{"compound": "MgTiNi", "space_group": "P4/nmm", "method": "r²SCAN", "enthalpy of formation [eV/atom]": -0.2}
{"compound": "Al2Mo3O12", "space_group": "Pbcn", "system": "N on O's site, site 8d at 0.02 0.18 0.42, in the growth that favours it most", "method": "r2SCAN with HSE06 band edges", "ΔEf(q = +3) with the Fermi energy at the VBM [eV]": 0.79, "ΔEf(q = +2) with the Fermi energy at the VBM [eV]": 1.03, "ΔEf(q = 0) with the Fermi energy at the VBM [eV]": 3.87, "ΔEf(q = -1) with the Fermi energy at the VBM [eV]": 6.33}
{"compound": "TiTaNiPd", "space_group": "P4mm, tetragonal", "method": "r²SCAN", "bulk modulus K [GPa]": 190}
{"compound": "CuSeF6", "space_group": "P-1", "method": "r²SCAN", "dE_g/dP [meV/GPa]": 64.4, "calculated band gap volume deformation potential [eV]": -1.36, "calculated rate of change of the minimum vertical gap with the natural logarithm of volume [eV]": -1.01, "slope of ln(magnetic moment) vs. ln(volume)": -0.21, "bulk modulus −V(∂P/∂V) [GPa]": 21.1}
{"compound": "phosphorus trioxide (P2O3)", "space_group": "P21, monoclinic", "method": "HSE06", "calculated direct band gap [eV]": 4.25, "calculated band gap in the presence of spin-orbit coupling [eV]": 4.16}
{"compound": "Cs3Sn4Br12", "space_group": "Im-3m", "method": "r2SCAN+rVV10", "enthalpy of formation [eV/atom]": -1.2}
{"compound": "RbKMg2BiSb", "space_group": "Aem2, orthorhombic", "method": "PBEsol", "conduction-band effective mass [m0]": 0.10}
{"compound": "ThSe2Cl2", "space_group": "C2/m", "system": "+3% biaxial strain in the (001) plane", "method": "HSE06+D3(BJ)", "atomic volume [Å³/atom]": 29}
{"compound": "Se2S", "space_group": "P21, monoclinic", "system": "free holes", "method": "HSE06 + SOC", "600 K Seebeck coefficient when doped to 1e+18 carriers per cubic centimeter [uV/K]": 602, "600 K Seebeck coefficient when doped to 1e+19 carriers per cubic centimeter [uV/K]": 405, "600 K Seebeck coefficient when doped to 1e+20 carriers per cubic centimeter [uV/K]": 220, "600 K Seebeck coefficient when doped to 1e+21 carriers per cubic centimeter [uV/K]": 100}
{"compound": "BaSrBe2Cl8", "space_group": "R-3, rhombohedral", "method": "r2SCAN+rVV10", "splitting of the top two valence bands [eV]": 0.00}
{"compound": "Ta2Pd", "space_group": "Fmmm", "method": "r²SCAN", "ρ [g/cm^3]": 15.48, "average nearest-neighbor distance ⟨dNN⟩ [angstrom]": 2.777, "a [angstrom]": 3.652, "cell parameter along the b axis [angstrom]": 4.290, "c [angstrom]": 12.82, "minimum nearest-neighbour distance for Pd [angstrom]": 2.777}
{"compound": "GdMnSi", "space_group": "P4/nmm, tetragonal", "method": "r²SCAN", "unscreened plasma frequency [eV]": 1.49, "rms band velocity at the Fermi level [×10⁵ m/s]": 2.07, "λ × ρ0 [×10⁻¹⁶ Ω m²]": 50.8, "lowest plasma frequency ωp [eV]": 1.42, "largest principal value of ωp [eV]": 1.52, "figure of merit ρλ along the optimal transport axis [×10⁻¹⁶ Ω m²]": 49.1}